Formula, Space group, Case, Functional, Remark, Result
matlockite-type NdOCl, -, substitutional nitrogen impurity at the oxygen site, DD-RSH-CAM, further charges may be stable; 4f levels left out, transition level above valence band (+3/+2) 1.67 eV; transition level below conduction band (+3/+2) 5.57 eV; transition level above valence band (+2/-1) 2.86 eV; transition level below conduction band (+2/-1) 4.38 eV
perovskite SrSnO₃, Pnma, "oxygen-site vacancy, direct coordinates 0.49 0.25 0.57, Wyckoff symbol 4c", DD-RSH-CAM, further charges may be stable, transition level above valence band (+2/+1) 3.56 eV; transition level below conduction band (+2/+1) 1.29 eV; transition level above valence band (+1/0) 3.73 eV; transition level below conduction band (+1/0) 1.12 eV
ilmenite-type ZnSnO₃, R3̄, substitutional antimony impurity at the tin site, HSE06, -, transition level above valence band (+1/0) 3.34 eV; transition level below conduction band (+1/0) 0.02 eV
scheelite CaWO₄, -, substitutional lanthanum impurity at the calcium site, HSE06, further charges may be stable, transition level above valence band (+1/0) 4.95 eV; transition level below conduction band (+1/0) 0.74 eV